Computed values

r²SCAN+U+rVV10 run on Al2VCl8 (space group C2/c, no. 15) finished: vib. entropy (50 K) = 48 J/(mol K), vib. entropy (100 K) = 129 J/(mol K), vib. entropy (200 K) = 257 J/(mol K), vib. entropy (298 K) = 350 J/(mol K), vib. entropy (600 K) = 529 J/(mol K), vib. entropy (1000 K) = 667 J/(mol K)
r²SCAN+U run on InCr(BF4)F2 (space group P1, no. 1) finished: vib. entropy (50 K) = 47.7 J/(mol K), vib. entropy (100 K) = 106.2 J/(mol K), vib. entropy (200 K) = 193.5 J/(mol K), vib. entropy (298 K) = 258.3 J/(mol K), vib. entropy (600 K) = 391.5 J/(mol K), vib. entropy (1000 K) = 499.5 J/(mol K)
r²SCAN+rVV10 run on In2S5 (space group Cc, no. 9) finished: vib. entropy (50 K) = 36.4 J/(mol K), vib. entropy (100 K) = 86.8 J/(mol K), vib. entropy (200 K) = 170.1 J/(mol K), vib. entropy (298 K) = 230.3 J/(mol K), vib. entropy (600 K) = 345.8 J/(mol K), vib. entropy (1000 K) = 433.3 J/(mol K)
DFT-r2SCAN run on erbium oxysulfide (Er2O2S) (space group P-3m1, no. 164) finished: vib. entropy (50 K) = 9.0 J/(mol K), vib. entropy (100 K) = 33.0 J/(mol K), vib. entropy (200 K) = 81.5 J/(mol K), vib. entropy (298 K) = 120.5 J/(mol K), vib. entropy (600 K) = 199.5 J/(mol K), vib. entropy (1000 K) = 261.0 J/(mol K)